First-principles data

Co7Pd (space group Fm-3m) was studied in r2SCAN + SOC, where its mL(Pd) with spins along the a direction equals 0.019 μB.

Within r2SCAN meta-GGA, Pd2AuTe3 (space group P-3m1) is found to have a mean Bader charge on palladium atoms of -0.14 e, a mean Bader charge on gold atoms of -0.13 e and a mean Bader charge on tellurium atoms of 0.14 e.

Al4GaZn3Ba2 (space group P-4m2) was studied in r2SCAN meta-GGA, where its cell volume per atom equals 22.4 Å³ per atom.

MnFeF5 (space group P21/c) was studied in HSE06 hybrid DFT, where its net magnetization equals 0.00 μB per atom.